Simulation summary

tetragonal Bi₂O₂Te(101) on a trigonal La₂O₃(011̄1) substrate was studied in r2SCAN+rVV10, where its work of separation equals 0.916 J/m², its shortest distance across equals 2.14 Å and its interface dipole equals 0.588 eV.

Within HSE06 hybrid DFT, beryllium sitting on gallium or indium sites where the In₀.₅Ga₀.₅P layer meets the underlying GaAs(001) (incorporated dose: 1.56x10^14 at/cm2) is found to have a segregation energy (from the interior of GaAs) of -0.01 eV, a segregation energy (from the interior of In0.5Ga0.5P) of -0.26 eV and a partition energy (inside In0.5Ga0.5P less inside GaAs) of 0.24 eV.

A Zn-on-P antisite in Sr₂ZnP₂ (Cmc2₁, no. 36) (Wyckoff position 4a (0, 0.17, 0.72)) was studied in r2SCAN+rVV10 with HSE06 band edges (remark: further charges may be stable), where its zero phonon line (electron capture at charge +1) equals 0.91 eV, its relaxation energy (electron capture at charge +1) equals 0.36 eV, its mean phonon energy (electron capture at charge +1) equals 16 meV, its lower bound on the Huang Rhys factor (electron capture at charge +1) equals 22.2, its classical barrier to nonradiative capture (electron capture at charge +1) equals 0.22 eV and its emission peak if radiative (electron capture at charge +1) equals 0.56 eV.

RbK5O3 (C2/m) was studied in r2SCAN+rVV10 shifted to the HSE06 gap, where its refractive index at long wavelengths equals 1.72, its electronic permittivity equals 2.97, its refractive index at 589 nm equals 1.98, its birefringence at long wavelengths equals 0.081, its birefringence at 589 nm equals 0.233 and its onset of direct absorption at 1 per μm equals 2.02 eV.

The (100) surface of K2CdSnS4 (I-4) (18.1 Å film) was studied in PET-OMAD-S (machine-learned potential), where its surface energy equals 0.21 J/m2.

Ba₃Mg₂Cu₂P₄ (P3̄m1, no. 164) (T = 300 K) was studied in r2SCAN meta-GGA, where its lattice thermal conductivity within one 100 nm grain (a) equals 2.3 W/(m K), its lattice thermal conductivity within one 100 nm grain (b) equals 2.3 W/(m K) and its lattice thermal conductivity within one 100 nm grain (c) equals 1.4 W/(m K).

Within r2SCAN meta-GGA, BaRhIrGe₂ (I4̄m2, no. 119) is found to have a field gradient Vzz (Ba) of -12.7 ×10²¹ V/m², a field gradient's asymmetry (Ba) of 0.00, a quadrupole coupling size (Ba) of 72.7 MHz, a highest NQR line (Ba) of 36.4 MHz and a field gradient's asymmetry (Rh) of 0.00.

HfNb (P4/nmm, no. 129) was studied in r2SCAN meta-GGA, where its mean Bader charge (Hf) equals 0.37 e and its mean Bader charge (Nb) equals -0.37 e.

Within r2SCAN meta-GGA, 10H-ZnS (P6₃mc, no. 186) is found to have a compliances at 0 K (S11 + S12) of 6.25 1/TPa, a compliances at 0 K (S13) of -1.90 1/TPa and a compliances at 0 K (S33) of 8.06 1/TPa.

Within r2SCAN meta-GGA, Ba₃Sr₇Ca₂ (Cmmm, no. 65) is found to have a plasma frequency of 1.25 eV, a rms Fermi velocity of 2.02 ×10⁵ m/s, a resistivity times mean free path of 74.4 ×10⁻¹⁶ Ω m², a lowest plasma frequency of 0.53 eV, a highest plasma frequency of 1.60 eV and a resistivity times mean free path along best axis of 50.4 ×10⁻¹⁶ Ω m².

perovskite CuSeO₃ (Pnma, no. 62) was studied in r2SCAN meta-GGA, where its effective density of valence states at 300 K equals 2.4e+20 per cm³, its distance to the next valence band of its spin equals 0.00 eV and its distance to the valence top of the other spin equals 0.19 eV.

Sr₂Cu₂Sn (Immm, no. 71) was studied in r2SCAN meta-GGA, where its interband ε2 (3 eV) equals 8.2 and its interband ε2 (5 eV) equals 5.4.

Within r2SCAN meta-GGA, FeNi4Rh (Amm2) is found to have a bulk modulus of 220 GPa.

Within r2SCAN meta-GGA, CsZn₄P₃ (P4/mmm, no. 123) is found to have a highest phonon frequency of 324 cm-1, a mean phonon frequency of 162 cm-1, a Debye temperature of the mean phonon frequency of 311 K, a widest phonon gap of 0 cm-1, a zero point energy of 30.1 meV/atom and an isochoric specific heat at 298 K of 0.383 J/(g K).

Within PET-MAD-S 1.6+D3(BJ) (machine-learned potential), GaAlN2 (P-4m2) (at 5 GPa) is found to have a volume of 10.5 Å³/atom.

a bilayer with ZrNI on top of SbI₃ was studied in r2SCAN+rVV10 with HSE06 band edges, where its electron barrier from the lower sheet into the upper equals -0.178 eV.

Within r2SCAN meta-GGA, TmRu2Si2 (I4/mmm) is found to have an elastic constant (C11) of 291 GPa, an elastic constant (C12) of 132 GPa, an elastic constant (C13) of 108 GPa, an elastic constant (C33) of 253 GPa, an elastic constant (C44) of 72.7 GPa and an elastic constant (C66) of 127 GPa.

Within r2SCAN meta-GGA, CaAu₆Zn₃ (P1, no. 1) is found to have a states at the Fermi level per eV per atom of its element (Ca 3d) of 0.56, a states at the Fermi level per eV per atom of its element (Au 5d) of 0.11 and a states at the Fermi level per eV per atom of its element (Zn 3d) of 0.006.

Within r2SCAN meta-GGA, ordered YIn₀.₇₅Ga₀.₂₅ (Pmm2, no. 25) is found to have a theoretical band gap of 0.00 eV.

In experiments on C (Fd-3m), the C11 is 1076 GPa (diamond, single crystal, 293 K, ultrasonic), the C12 is 125 GPa (diamond, single crystal, 298 K, adiabatic) and the C44 is 575.8 GPa (diamond, single crystal, 298 K). diamond (C) was studied in r2SCAN meta-GGA, where its elastic constant (C11) equals 1112 GPa, its elastic constant (C12) equals 120 GPa and its elastic constant (C44) equals 587 GPa.

O vacancy in Ba2PtZrO6 (Fm-3m) (in the growth that favours it most) was studied in r2SCAN with HSE06 band edges (remark: further charges may be stable), where its formation energy with Fermi level at valence band top (charge +2) equals 0.21 eV, its formation energy with Fermi level at valence band top (charge +1) equals 0.65 eV and its formation energy with Fermi level at valence band top (charge 0) equals 1.79 eV.

Na₂Pr₄O₂Cl₉ (P2₁/m, no. 11) (T = 300 K) was studied in r2SCAN meta-GGA, where its lattice thermal conductivity within one 100 nm grain (a) equals 0.48 W/(m K), its lattice thermal conductivity within one 100 nm grain (b) equals 0.87 W/(m K) and its lattice thermal conductivity within one 100 nm grain (c) equals 0.45 W/(m K).

Within r2SCAN+rVV10, BiGaTiS₅ (P2₁2₁2₁, no. 19) is found to have a magnetic moment of 0.00 μB/atom.

Within r2SCAN meta-GGA, Sr₃Ga₃SbSi₂O₁₄ (P321, no. 150) is found to have a rms displacement at 298 K (Sr, c) of 0.084 Å, a rms displacement at 298 K (Sr, perpendicular to c) of 0.087 Å, a rms displacement at 298 K (Ga, c) of 0.068 Å, a rms displacement at 298 K (Ga, perpendicular to c) of 0.075 Å, a rms displacement at 298 K (Sb, c) of 0.058 Å and a rms displacement at 298 K (Sb, perpendicular to c) of 0.068 Å.